Simulation summary

- cubic double perovskite Ba2MgWO6: HSE06 unit-cell volume (Z = 4) 531.2 Å³
- Rh (space group #225): WC cell volume (4 atoms) 54.63 Å³
- BaSr2SnO (space group #123): BLYP volume of the unit cell (5 atoms) 155.6 Å³
- In4Al2PSb5 (space group #156): revTPSS cell volume (Z = 1) 377.8 Å³
- wurtzite MgTe (space group P63mc): PBE volume of the conventional unit cell 140.5 Å³, number of formula units Z 2
- Zn2TeSe (space group #8): Stillinger-Weber (force field) cell volume 409.7 Å³, number of formula units Z 4
- BaGe6N8 (space group #44): r2SCAN unit cell volume (30 atoms) 415.2 Å³
- Sc2In2Sb3F3 (space group #5): PET-MAD-S 1.6+D3(BJ) (machine-learned potential) unit-cell volume (Z = 2) 497.9 Å³
- Ruddlesden-Popper Ba2ZrO4: HSE06 cell volume (Z = 2) 235.2 Å³
- W4Cr9 (space group #166): r2SCAN unit cell volume (hexagonal axes) 501.6 Å³, number of atoms in the cell 39
- In3AlAs4 (space group #6): r2SCAN+SOC unit cell volume 215.4 Å³, number of formula units Z 1
- CrMoRu6 (space group #187): LDA volume of the conventional unit cell (8 atoms) 104.8 Å³